crystal; symmetry; method; result
monoclinic Ti2Pd4Zn3; C2/m; r2SCAN; bulk modulus 160 GPa
Fm-3m Au(111) on R-3 BiI3(0001); -; r2SCAN+rVV10; "shortest distance across 3.13 Å; interface dipole 0.746 eV"
BaGe6N8; Imm2; HSE06; computed band gap 4.19 eV
Lu3Si5 on GaSb(001); -; r2SCAN; interface energy 0.42 J/m²